Calculated properties

According to r²SCAN, BaSr2Ag9 in R-3m has a hyperbolic bandwidth of 0.00 eV and an absorptive part ε_2 of the interband dielectric function averaged from 800 to 2500 nm of 45.

At the r²SCAN level, SrNi3Ge2 in C2/m shows a hyperbolic bandwidth of 0.00 eV and an absorptive part ε_2 of the interband dielectric function averaged from 800 to 2500 nm of 35.